Computed values

AgZn2AlSe4 (I-42m) by r2SCAN+rVV10 → unit cell volume (Z = 2) 373.8 Å³
Hf3NbO8 (Cmmm) by WC → unit cell volume (24 atoms) 253.3 Å³
Li2V3F8 (F222) by r2SCAN+rVV10 → unit cell volume 606.8 Å³, number of formula units Z 4
Fe2Co3Ni (P4mm) by SevenNet-0 (machine-learned potential) → unit cell volume 66.70 Å³, number of formula units Z 1, volume per atom 11.12 Å³
ordered GaP0.8As0.2 (R3m) by PBEsol → unit cell volume (hexagonal axes) 617.8 Å³, number of atoms in the cell 30, volume per atom 20.59 Å³
AgHg2GaTe4 (I-42m) by PET-OMAD-S (machine-learned potential) → volume of the conventional unit cell (16 atoms) 516.2 Å³, volume per atom 32.27 Å³
VPtTe4 (P-3m1) by r2SCAN+rVV10 → unit cell volume (6 atoms) 154.2 Å³
zircon-type BTaO4 by MACE-MPA-0 (machine-learned potential) → unit cell volume (Z = 4) 216.8 Å³